Ti3HfS8 (I-42m) | PET-OMat-S (machine-learned potential) | cell volume: 461.3 Å³ | number of atoms in the cell: 24